DFT results

Na₂CuV₂O₄F₆·2H₂O in P2₁/c, (100)-oriented surface, terminated by F over Na, from the bulk band edges | HSE | E_vac − E_VBM: 8.20 eV
AgSnF₆ in P1̄, (010)-oriented surface | r²SCAN | E_vac − E_VBM: 9.37 eV
Bi3SbTe6 in R-3m, (0001) surface | r2SCAN+rVV10 | E_vac − E_VBM: 5.51 eV
CaVO₂ in R3̄m, (101̄4)-oriented surface, terminated by CaVO₂ over CaVO₂, from the bulk band edges | HSE | E_vac − E_VBM: 2.35 eV